Computed values

crystal; symmetry; functional; ΔE vs. Amm2 order [meV atom⁻¹]
Sc2InGaN4; Imm2, #44; GGA-PBEsol; -14.37